DFT results

MACE-MPA-0 (machine-learned potential) run on yttrium hafnium niobium oxide (YHf2NbO8) (space group I-4) finished: unit cell volume = 286.1 Å³, number of formula units Z = 2, volume per atom = 11.92 Å³
r2SCAN run on copper magnesium oxide (CuMg3O4) (space group Cmmm) finished: unit cell volume = 150.9 Å³, number of formula units Z = 2
r2SCAN+D4 run on tungsten molybdenum selenide (WMo2Se6) (space group P-6m2) finished: unit cell volume = 192.9 Å³, number of formula units Z = 1
PET-OMAD-S+D3(BJ) (machine-learned potential) run on BiSbSe4 (space group P-1) finished: unit cell volume = 306.0 Å³, number of atoms in the cell = 12, volume per atom = 25.50 Å³